DFT results

Calculations on KCuMoCl6 (space group C2/c) with r2SCAN+U+rVV10 yield a Néel transition temperature of 35 K, a mean-field transition temperature T_MF of 141 K, a Weiss temperature θ_W of -77 K, a total magnon bandwidth W_mag of 74 meV, a max. magnon speed of 8.4 km/s and a minimum magnon velocity v_min of 0.60 km/s.

With r2SCAN, we obtain for tetragonal Ag8Te (space group I4/mmm, no. 139) an Ag 4d PDOS at E_F (states/eV/Ag atom) of 0.041, a Te 5s PDOS at E_F (states/eV/Te atom) of 0.020 and a Te 5p PDOS at E_F (states/eV/Te atom) of 0.47.

With LDA, we obtain for cubic CuAl (space group Pm-3m, no. 221) a D(E) averaged from about 0.2 eV below to about 0.2 eV above E_F of 0.324 states/eV per atom and a mean Fermi velocity ⟨v_F⟩ of 8.603 10⁵ m/s.

Calculations on Mg2AlSi2 (space group Immm) with GAM (remark: doubtful: it relaxed to a cell whose proportions differ from the given one's by over 8%) yield a D(E) averaged from about 0.2 eV below to about 0.2 eV above E_F of 0.345 states/eV per atom.

Calculations on monoclinic Fe2Pd8Au (space group C2/m, no. 12) with r2SCAN yield a ρλ product along the least favorable axis of 16.2 ×10⁻¹⁶ Ω m² and a spin polarisation of the current of 59 %.

Calculations on Ba2P7Br (space group P21/m) with a model fitted to full electron-phonon transport (PBEsol, on bands fitted to HSE06's) yield a highest direction-averaged hole power factor (PF), modeled by a fit to full matrix elements of 3.9 μW/(cm K²) and an optimized power factor S²σ for electron doping (directional mean, model calibrated on full matrix elements) of 3.2 μW/(cm K²).

Calculations on orthorhombic Y4IrSi3 (space group Pmm2, no. 25) with r2SCAN yield an elastic modulus c44 of 52.5 GPa, an elastic modulus c55 of 45.9 GPa and an elastic modulus c66 of 76.6 GPa.

With r2SCAN+rVV10, we obtain for Li(110) on SiC(11−20) (4H structure) (remark: this method failed its lab check) a separation work of 2.22 J/m², an adhesion work (no more than twice the surface energy of the metal) of 1.10 J/m² and a contact angle θ of 0 °.